## Zr4CN3 in Pm-3m
DFT (r2SCAN) results
N(EF): 0.29 per eV per atom

## WPuN3 in R3c
DFT (r2SCAN) results
N(EF): 0.045 per eV per atom

## SnCuDy in P6_3/mmc
DFT (r2SCAN) results
N(EF): 0.27 per eV per atom

## La5SbS4 in I4/mmm
r2SCAN+rVV10 results
N(EF): 0.47 per eV per atom

## Mg2Ir3P in R-3m
DFT (r2SCAN) results
N(EF): 0.39 per eV per atom

## FeReP in Pnma
DFT (r2SCAN) results
N(EF): 0.26 per eV per atom

## Zr6C2O in Pnnm
DFT (r2SCAN) results
N(EF): 0.68 per eV per atom

## GaPtBa2N in P2_1/m
r2SCAN+rVV10 results
N(EF): 0.24 per eV per atom

## Zn2Au3La in Cmcm
DFT (r2SCAN) results
N(EF): 0.37 per eV per atom

## Bi2RhMg2 in I4_1/amd
r2SCAN+rVV10 results
N(EF): 0.39 per eV per atom

## InAg6Ca5 in Immm
DFT (r2SCAN) results
N(EF): 0.52 per eV per atom

## Ti2ScBa3O9 in P-3m1
DFT (r2SCAN) results
N(EF): 0.34 per eV per atom

## TcRe3 in P6_3/mmc
DFT (r2SCAN) results
N(EF): 0.78 per eV per atom

## CoFeB2 in Pmc2_1
DFT (r2SCAN) results
N(EF): 0.32 per eV per atom

## Au2NbTa in Cmm2
DFT (r2SCAN) results
N(EF): 0.65 per eV per atom

## Sc3P in Pnma
DFT (r2SCAN) results
N(EF): 0.53 per eV per atom

## Cu2AgGeSe4 in I-42m
DFT (r2SCAN) results
N(EF): 0.70 per eV per atom

## Ca2Ni2Ir in C2/c
DFT (r2SCAN) results
N(EF): 0.60 per eV per atom

## ZnAu2Zr3 in P4/mmm
DFT (r2SCAN) results
N(EF): 0.63 per eV per atom

## Al2GaZnBa in I4mm
DFT (r2SCAN) results
N(EF): 0.37 per eV per atom

## La3GaO in Pm-3m
r2SCAN+rVV10 results
N(EF): 0.54 per eV per atom

## InCuNb2 in P4/mmm
DFT (r2SCAN) results
N(EF): 0.81 per eV per atom

## TaZr14Hf in Amm2
DFT (r2SCAN) results
N(EF): 1.09 per eV per atom

## Sn2MnS4 in Imma
DFT (r2SCAN) results
N(EF): 0.35 per eV per atom